Simulation summary

Crystal  Symmetry  Case  Method  Result  experiment
Cu2Ga2Al (01-12) surface  P-3m1  -  r2SCAN  specific surface energy 0.74 J/m²  -
rhombohedral Al4C3  R-3m  ε_biax = -0.5% in the (0001) plane  PBEsol  lowest ω_opt(Γ) (< 0 if imaginary) 167.0 cm⁻¹; relative permittivity εr (electronic contribution, averaged over directions) 8.068; direction-averaged n(0) 2.840  unstrained Al4C3 (R-3m): refractive index 2.7 (at 589 nm, single value)
MgF2  Im-3m  -  PBE  D_calc 1.06 g/cc; ΔE vs. competing phases 140 meV atom⁻¹; E_coh per atom 4.65 eV atom⁻¹  MgF2 (P42/mnm): density 3.18 g/cm³ (Irtran-1), cohesive energy 352 kcal/mol
NaCaCu2Sb4  P4mm  wavelength: 633, thickness: 10  PBEsol  a* 1; colour coordinate b* 32; chroma √(a*² + b*²) 32; solar absorptance αs (flat surface) 31 %; daylight transmittance at a film thickness of 10 nm 55 %; width of the hyperbolic energy window 0.00 eV  -
VO(OH)2  Ima2  -  r2SCAN+D4  maximum local magnetic moment 0.69 μB; Js 0.00 T; E(lowest non-FM order) − E(FM) -9 meV per magnetic atom  -
YSi2  P6/mmm  using the YGa2 cell parameters  r2SCAN  average nearest-neighbour interatomic distance 2.665 Å; average distance from the Si site to its 3 nearest neighbors 2.409 Å  -
Si2CSn  Fmm2  -  PET-OMat-S (machine-learned potential)  lowest ω_opt(Γ) (< 0 if imaginary) 142.1 cm⁻¹  -
RbBr3  Pnma  -  HSE06  calculated Eg (direct) 3.37 eV  -
La2Be2GeO7  P-421m  nonmagnetic calculation  r2SCAN+U  calculated Eg (direct) 4.91 eV  -
ScHg4H3  P3m1  -  PBEsol  heat of formation -0.20 eV atom⁻¹  -
ordered Sn0.625Si0.375  P-43m  -  PBEsol  modulus of rigidity (Hill average) 31.51 GPa; Young's modulus (Voigt–Reuss–Hill average) 79.34 GPa; frequency of the highest optical mode at Γ in the computed cell 325.4 cm⁻¹; enthalpy of mixing ΔH_mix with respect to pure Fd-3m tin and Fd-3m silicon 132.2 meV atom⁻¹; ν (Hill average) 0.259; theoretical Vickers hardness (Hv, empirical model) 4.759 GPa  -
Ca2La3Al2Si8  Immm  -  PBE  D_calc 3.78 g/cc; ΔE vs. competing phases 99 meV atom⁻¹; E_coh per atom 4.45 eV atom⁻¹; density of states at the Fermi level 0.43 per eV per atom  -
fluorite-type LuH2  Fm-3m  -  vdW-DF-cx  density of states within about 0.2 eV of the Fermi energy 0.191 states/eV per atom; ⟨vF⟩ 7.237 10⁵ m/s  -
Ra2SiS4  P21/m  P_{S} defect  the study of a defect (r2SCAN, against HSE06's band edges)  mid-gap defect formation energy in the most favourable chemical-potential limit 0.98 eV  -
zinc-blende AlAs  F-43m  -0.75% biaxial strain in the (001) plane  HSE06  calculated direct gap Eg,dir 2.950 eV  unstrained AlAs (zincblende, F-43m): smallest direct gap 2.95 eV (300 K)
CaMgSn2  P4/mmm  wavelength: 633, thickness: 10  PBEsol  smallest principal value of ħω_p 5.79 eV; spectral reflectance at 633 nm 71 %; Q_LSP (−ε′/ε″) at 633 nm 0.95; lightness L* 85; a* 2; colour coordinate b* 3  -
famatinite (Cu3SbS4)  -  at p = 12 GPa  PBE  density of states within about 0.2 eV of the Fermi energy 0.148 states/eV per atom  -
KPO2F2  I41  -  r2SCAN+rVV10  net magnetic moment μ 0.00 μB/atom  -
K2Na2BeP2  R-3m  -  r2SCAN+rVV10  calculated Kane energy at the minimum direct band gap 0.00 eV  -
LiI  Fm-3m  ε_biax = -1.5% in the (001) plane  LDA  directional harmonic mean hole mass ⟨1/mh*⟩⁻¹ 0.603 m_e; strain energy per atom 2.105 meV atom⁻¹; half-trace of the in-plane stress tensor (compression negative) -0.918 GPa  -
Cs2Mg(TeO3)2  P-3m1  -  r2SCAN+rVV10  volume 19.4 Å³ per atom  -
Zn3Al  Pm-3m  -  PBEsol with the coupling to phonons  Sommerfeld constant γ 4.17 mJ/(mol K²)  -
TaZr2C2N  P3m1  -  PET-OMAD-S (machine-learned potential)  lowest ω_opt(Γ) (< 0 if imaginary) 111.9 cm⁻¹  -
Hf3Cu4Ge2  P-62m  -  r2SCAN  calculated Eg 0.00 eV  -